Computed values

At the r2SCAN+U+rVV10 level, Cs2WI2Cl4 (I4/mmm) shows a zz component of the Cs electric-field-gradient tensor in its principal axis system of 4.19 ×10²¹ V/m², an EFG asymmetry parameter η at the Cs site of 0.00, a size of the Cs NMR quadrupolar coupling CQ of 0.348 MHz, a maximum cesium nuclear quadrupole resonance (NQR) frequency of 0.075 MHz, a zz component of the W electric-field-gradient tensor in its principal axis system of -19.2 ×10²¹ V/m² and an EFG asymmetry parameter η at the W site of 0.00.
At the DFT-r2SCAN level, CrRh2Ir (Ama2) shows a zz component of the Cr electric-field-gradient tensor in its principal axis system of 0.66 ×10²¹ V/m², an EFG asymmetry parameter η at the Cr site of 0.44, a size of the Cr NMR quadrupolar coupling CQ of 2.38 MHz and a maximum chromium nuclear quadrupole resonance (NQR) frequency of 1.23 MHz.
According to DFT-r2SCAN, TiRhSn (P-62m) has a zz component of the Ti electric-field-gradient tensor in its principal axis system of 2.42 ×10²¹ V/m², an EFG asymmetry parameter η at the Ti site of 0.78, a size of the Ti NMR quadrupolar coupling CQ of 14.5 MHz, a maximum titanium nuclear quadrupole resonance (NQR) frequency of 2.90 MHz, a zz component of the Sn electric-field-gradient tensor in its principal axis system of 13.4 ×10²¹ V/m² and an EFG asymmetry parameter η at the Sn site of 0.14.
According to r2SCAN+rVV10, Li2Ba2USe5 (C2/m) has a zz component of the Li electric-field-gradient tensor in its principal axis system of 0.085 ×10²¹ V/m², an EFG asymmetry parameter η at the Li site of 0.65, a size of the Li NMR quadrupolar coupling CQ of 0.082 MHz, a maximum lithium nuclear quadrupole resonance (NQR) frequency of 0.044 MHz, a zz component of the Ba electric-field-gradient tensor in its principal axis system of 6.82 ×10²¹ V/m² and an EFG asymmetry parameter η at the Ba site of 0.34.